{"compound": "orthorhombic Ge2ON2", "space_group": "Cmc21", "system": "Sb_Ge defect", "method": "r2SCAN with HSE06 band edges", "transition level above valence band (+1/0) [eV]": 3.17, "transition level below conduction band (+1/0) [eV]": 1.26, "transition level above valence band (0/-1) [eV]": 3.22, "transition level below conduction band (0/-1) [eV]": 1.21}
{"compound": "monoclinic antimony(III) sulfide", "space_group": "C2/m", "system": "S_i defect", "method": "r2SCAN+rVV10 with HSE06 band edges", "remark": "further charges may be stable", "transition level above valence band (+2/0) [eV]": 0.58, "transition level below conduction band (+2/0) [eV]": 1.19, "transition level above valence band (0/-2) [eV]": 0.73, "transition level below conduction band (0/-2) [eV]": 1.04}
{"compound": "orthorhombic Hg2ZnS3", "space_group": "Cmc21", "system": "S_Zn defect", "method": "r2SCAN with HSE06 band edges", "remark": "further charges may be stable", "transition level above valence band (+3/+2) [eV]": 0.13, "transition level below conduction band (+3/+2) [eV]": 1.12, "transition level above valence band (+2/+1) [eV]": 0.43, "transition level below conduction band (+2/+1) [eV]": 0.82, "transition level above valence band (+1/0) [eV]": 0.83, "transition level below conduction band (+1/0) [eV]": 0.43}
{"compound": "cubic yttrium(III) oxide", "space_group": "Ia-3", "system": "F_O–N_O pair", "method": "r2SCAN", "remark": "F_O–N_O(+5) may not be converged", "transition level above valence band (+5/+3) [eV]": 0.12}